According to hybrid DFT (HSE06), Tutton salt Rb<sub>2</sub>Zn(SeO<sub>4</sub>)<sub>2</sub>·6H<sub>2</sub>O has a calculated band gap of 6.04 eV.

According to LDA+U, O8 Pb2 Ti3 (C2/m) has a calculated band gap of 2.29 eV.

According to hybrid DFT (HSE06), Ac2CuIrO8 (P-1) has a calculated band gap of 1.04 eV.

At the vdW-DF-C09 level, Ta5 W3 (R32) (under uniaxial strain of +2% in the [0001] direction) shows a calculated band gap of 0.00 eV.